Calculated properties

At the r2SCAN+U level, Li2CoF4 (C2/m, no. 12) shows an electron effective mass for density of states calculations of 27 m_e, a conduction-band effective DOS at 300 K of 3.6e+21 cm^-3, a gap to the next-higher conduction band in the same spin channel of 0.00 eV, a valence-band hole effective mass of 13 m_e, a density-of-states mass md* for holes of 18 m_e and an effective density of states in the valence band at 300 K of 1.9e+21 cm^-3.
At the r²SCAN level, CuRhSnSe4 (Imma, no. 74) shows an electron effective mass for density of states calculations of 0.37 m_e, a conduction-band effective DOS at 300 K of 5.7e+18 cm^-3, a spacing of the two lowest CBs of 0.25 eV, a valence-band hole effective mass of 1.0 m_e, a density-of-states mass md* for holes of 2.3 m_e and an effective density of states in the valence band at 300 K of 8.7e+19 cm^-3.
At the r2SCAN+rVV10 level, Rb2K2SI2 (I4/mmm, no. 139) shows an electron effective mass for density of states calculations of 0.39 m_e, a conduction-band effective DOS at 300 K of 6.2e+18 cm^-3, a spacing of the two lowest CBs of 1.29 eV, a valence-band hole effective mass of 1.6 m_e, a density-of-states mass md* for holes of 4.8 m_e and an effective density of states in the valence band at 300 K of 2.7e+20 cm^-3.
At the r²SCAN level, Rb6TeO6 (R-3, no. 148) shows an electron effective mass for density of states calculations of 0.45 m_e, a conduction-band effective DOS at 300 K of 7.6e+18 cm^-3, a spacing of the two lowest CBs of 2.09 eV, a valence-band hole effective mass of 9.8 m_e, a density-of-states mass md* for holes of 17 m_e and an effective density of states in the valence band at 300 K of 1.8e+21 cm^-3.
According to r2SCAN+U, Rb2MnCl2F2 (I4/mmm, no. 139) has an electron effective mass for density of states calculations of 0.47 m_e, a conduction-band effective DOS at 300 K of 8.2e+18 cm^-3, a gap to the next-higher conduction band in the same spin channel of 0.35 eV, a valence-band hole effective mass of 9.5 m_e, a density-of-states mass md* for holes of 7.3 m_e and an effective density of states in the valence band at 300 K of 4.9e+20 cm^-3.
According to r2SCAN+rVV10, NaAgNpCl6 (P-31c, no. 163) has an electron effective mass for density of states calculations of 15 m_e, a conduction-band effective DOS at 300 K of 1.5e+21 cm^-3, a gap to the next-higher conduction band in the same spin channel of 0.00 eV, a separation between Ec↑ and Ec↓ of 0.54 eV, a valence-band hole effective mass of 6.1 m_e and a density-of-states mass md* for holes of 5.7 m_e.
According to r2SCAN+U, Ni3OF5 (Pmn21, no. 31) has an electron effective mass for density of states calculations of 28 m_e, a conduction-band effective DOS at 300 K of 3.8e+21 cm^-3, a gap to the next-higher conduction band in the same spin channel of 0.00 eV, a valence-band hole effective mass of 4.0 m_e, a density-of-states mass md* for holes of 4.1 m_e and an effective density of states in the valence band at 300 K of 2.1e+20 cm^-3.
According to r2SCAN+rVV10, C16H11OCl (P1, no. 1) has an electron effective mass for density of states calculations of 8.7 m_e, a conduction-band effective DOS at 300 K of 6.4e+20 cm^-3, a spacing of the two lowest CBs of 1.49 eV, a valence-band hole effective mass of 3.8 m_e, a density-of-states mass md* for holes of 3.2 m_e and an effective density of states in the valence band at 300 K of 1.4e+20 cm^-3.